First-principles data

With r2SCAN+SOC, we obtain for Ir8Li3ZnGe4 (I4/mmm, tetragonal) a volume of the conventional unit cell (Z = 2) of 421.9 Å³.
Calculations on ReO3-type tungstia with GGA-PBE yield a conventional cell volume of 55.86 Å³ and a number of atoms in the cell of 4.
Calculations on defect chalcopyrite mercury gallium telluride (I-4, tetragonal) with LDA yield a volume of the unit cell of 421.7 Å³, a number of formula units Z of 2 and a volume per atom of 30.12 Å³.
Calculations on BaZn2O3 (Immm) with r2SCAN+rVV10 yield a cell volume V of 157.4 Å³ and a number of formula units Z of 2.